First-principles data

Calculations on Li2BrCl [#166] with r2SCAN+D4 yield a cell volume (hexagonal axes) of 220.6 Å³ and a number of formula units Z of 3. Calculations on GaPt2Sr3 [#62] with r2SCAN meta-GGA yield a cell volume (Z = 4) of 684.0 Å³.